Within r2SCAN, tetragonal Ce-Au-Al compound CeAu₂Al₂ [P4/nmm] is found to have a mean Ce Bader volume of 21.6 Å3, a mean Au Bader volume of 31.4 Å3 and a mean Al Bader volume of 8.8 Å3. orthorhombic Ga-Al compound Ga₃Al₅ [Cmmm] was studied in r2SCAN, where its mean Ga Bader volume equals 19.4 Å3 and its mean Al Bader volume equals 14.5 Å3. Within r2SCAN, orthorhombic magnesium titanium oxide (Mg₃Ti₂O₇) [Cmc2₁] is found to have a mean Mg Bader volume of 4.8 Å3, a mean Ti Bader volume of 6.7 Å3 and a mean O Bader volume of 13.3 Å3. Within r2SCAN, TiTaPt2 [Cmmm] is found to have a mean Ti Bader volume of 9.9 Å3, a mean Ta Bader volume of 13.6 Å3 and a mean Pt Bader volume of 19.8 Å3. orthorhombic copper indium hafnium selenide (CuInHfSe₄) [Imma] was studied in r2SCAN, where its mean Cu Bader volume equals 16.0 Å3, its mean In Bader volume equals 16.6 Å3, its mean Hf Bader volume equals 13.4 Å3 and its mean Se Bader volume equals 30.1 Å3. YSc2Mg5 [I4/mmm] was studied in r2SCAN, where its mean Y Bader volume equals 23.8 Å3, its mean Sc Bader volume equals 18.6 Å3 and its mean Mg Bader volume equals 26.2 Å3. Na2CdCl4 [Pbam] was studied in r2SCAN, where its mean Na Bader volume equals 9.7 Å3, its mean Cd Bader volume equals 15.9 Å3 and its mean Cl Bader volume equals 31.8 Å3. Within r2SCAN, cubic copper tin oxide (Cu₃Sn₄O₁₂) [Im3̄] is found to have a mean Cu Bader volume of 9.0 Å3, a mean Sn Bader volume of 9.9 Å3 and a mean O Bader volume of 12.5 Å3. Within r2SCAN, triclinic Pt-Ag-Au compound Pt₂Ag₂Au₅ [P1̄] is found to have a mean Pt Bader volume of 17.4 Å3, a mean Ag Bader volume of 14.8 Å3 and a mean Au Bader volume of 17.4 Å3. Within r2SCAN, orthorhombic scandium vanadium oxide (Sc₃VO₇) [C222₁] is found to have a mean Sc Bader volume of 8.6 Å3, a mean V Bader volume of 6.0 Å3 and a mean O Bader volume of 12.6 Å3. cubic calcium gold arsenide (CaAu₄As) [F4̄3m] was studied in r2SCAN, where its mean Ca Bader volume equals 13.4 Å3, its mean Au Bader volume equals 20.8 Å3 and its mean As Bader volume equals 24.4 Å3. CoPt9Ga2 [P4/mmm] was studied in r2SCAN, where its mean Co Bader volume equals 9.7 Å3, its mean Pt Bader volume equals 16.4 Å3 and its mean Ga Bader volume equals 10.2 Å3. tetragonal Fr₂CaI₂Cl₂ [I4/mmm] was studied in r2SCAN+rVV10, where its mean Fr Bader volume equals 43.3 Å3, its mean Ca Bader volume equals 13.6 Å3, its mean I Bader volume equals 57.7 Å3 and its mean Cl Bader volume equals 33.2 Å3. Within r2SCAN, trigonal Mg-Rh-Zn compound Mg₂RhZn₆ [P3̄m1] is found to have a mean Mg Bader volume of 6.5 Å3, a mean Rh Bader volume of 26.8 Å3 and a mean Zn Bader volume of 17.3 Å3. triclinic C₁₂H₁₂N₂O₅S [P1̄] was studied in r2SCAN+rVV10, where its mean C Bader volume equals 10.3 Å3, its mean H Bader volume equals 4.6 Å3, its mean O Bader volume equals 17.3 Å3, its mean N Bader volume equals 13.9 Å3 and its mean S Bader volume equals 3.7 Å3. Ca2SnTe4 [Pnma] was studied in r2SCAN+rVV10, where its mean Ca Bader volume equals 15.0 Å3, its mean Sn Bader volume equals 25.8 Å3 and its mean Te Bader volume equals 51.0 Å3.